First-principles data

Calculations on TlPSe2S [Immm, no. 71] with r2SCAN (remark: without LO-TO splitting) yield a highest zone-center phonon of 514 cm-1.

With r2SCAN, we obtain for LiZn2AlS4 [Pc, no. 7] a volume of 19.6 Å³/atom.